Computed values

NO₅Sc₆ (P3̄m1) was studied in anisotropic Eliashberg theory in r2SCAN, where its anisotropic Eliashberg Tc (r2SCAN) equals 14.7 K.
B₂Ta (R3̄m) was studied in anisotropic Eliashberg theory in r2SCAN, where its anisotropic Eliashberg Tc (r2SCAN) equals 0.0 K.
Within anisotropic Eliashberg theory in r2SCAN, Cu₂Ga₂HfZr (P6̄m2) is found to have an anisotropic Eliashberg Tc (r2SCAN) of 0.0 K.
Nd2Er3Te6 (C2/m) was studied in anisotropic Eliashberg theory in r2SCAN, where its anisotropic Eliashberg Tc (r2SCAN) equals 0.2 K.
Within anisotropic Eliashberg theory in r2SCAN, HfPt₃ (Pmmn) is found to have an anisotropic Eliashberg Tc (r2SCAN) of 0.0 K.
Within anisotropic Eliashberg theory in r2SCAN, Os₁₂P₇Sc₂ (P6̄) is found to have an anisotropic Eliashberg Tc (r2SCAN) of 1.4 K.
Y4ThAs5 (I4/m) was studied in anisotropic Eliashberg theory in r2SCAN, where its anisotropic Eliashberg Tc (r2SCAN) equals 0.0 K.
Within anisotropic Eliashberg theory in r2SCAN, Hf₄NO (P2₁/c) is found to have an anisotropic Eliashberg Tc (r2SCAN) of 0.5 K.